Q: What does r2SCAN meta-GGA give for YAg4SnSb2Te8 in C2/m, No. 12?
A: The total magnetic moment per formula unit is 0.00 μB.

Task: estimate the HSE06+D3 result for Tl3TaTe2Se2 in Fmm2.
Answer: magnetic moment 0.00 μB per formula unit

Q: What does HSE06 hybrid DFT give for CeTh7O16 in Fm-3m, No. 225?
A: The magnetic moment per formula unit is 0.00 μB.

Q: What does r2SCAN meta-GGA give for NaYSi2 in Amm2, No. 38?
A: The M_tot per f.u. is 0.00 μ_B.

Task: estimate the r2SCAN meta-GGA result for TaNbSi2N6 in C2/c, No. 15.
Answer: magnetic moment per formula unit 0.00 μB

Task: estimate the r2SCAN meta-GGA result for FeRhGe in P-62m.
Answer: magnetic moment per formula unit 3.02 μB

Task: estimate the r2SCAN meta-GGA result for Mn3Ni3As2 in R3m, No. 160 (remark: the magnetic order is undecided).
Answer: total magnetic moment 0.00 μB/formula unit

Task: estimate the DFT-LDA result for Sc4FeCo3Rh4 in P2/m, No. 10 (remark: another spin order may be lower).
Answer: magnetic moment 3.54 μB per formula unit

Task: estimate the r²SCAN+U result for Y2NiTiO6 in R3, No. 146.
Answer: total spin moment 0.00 μB per formula unit

Q: What does r²SCAN+rVV10 give for RbYNiS3 in P21/m, No. 11?
A: The net magnetic moment is 0.00 μB/formula unit.

Task: estimate the r2SCAN meta-GGA result for Zr3BN5 in C2/m.
Answer: total magnetic moment per formula unit 0.00 μB

Task: estimate the r²SCAN+U+rVV10 result for MoOF3 in Cm.
Answer: magnetic moment 0.00 μB per formula unit

Q: What does DFT (PBE) give for Co3Ru in P63/mmc, No. 194?
A: The magnetic moment per formula unit is 3.14 μB.

Task: estimate the r2SCAN meta-GGA result for AlMoO4 in C2/m, No. 12.
Answer: magnetic moment per formula unit 0.00 μB

Q: What does r²SCAN+U+rVV10 give for Tl2CoCl4 in P21/m, No. 11?
A: The magnetic moment is 0.00 μB/formula unit.

Task: estimate the r2SCAN meta-GGA result for Li2LuScO4 in I-4m2, No. 119.
Answer: M_tot per f.u. 0.00 μ_B